Simulation summary

crystal  symmetry  theory  result
LaPtZn  Pnma  r2SCAN  volume of the conventional unit cell 256.9 Å³; number of formula units Z 4
TiMoC  R-3m  HSE06  volume of the conventional unit cell (hexagonal axes, 18 atoms) 224.4 Å³
RaPo  Fm-3m  PBEsol  volume of the conventional unit cell 385.4 Å³; number of formula units Z 4
purple plague (AuAl2)  Fm-3m  rMS-RPBEl  volume of the conventional unit cell 219.7 Å³; number of atoms in the cell 12
Mo2RuNi  P4/mmm  PET-OMAD-S (machine-learned potential)  volume of the conventional unit cell 54.16 Å³; number of formula units Z 1
K6U5V2O23  P2_1/c  r2SCAN  volume of the conventional unit cell (Z = 2) 1220 Å³
barium stannate  R-3  r2SCAN+D3(BJ)-ATM  volume of the conventional unit cell (hexagonal axes, Z = 6) 481.6 Å³
CoAl5  I4/mcm  r2SCAN  volume of the conventional unit cell 367.0 Å³; number of atoms in the cell 24